RbTaBr6 (R-3, No. 148) by r2SCAN+rVV10 => cell volume V (hexagonal axes) 760.1 Å³, number of atoms in the cell 24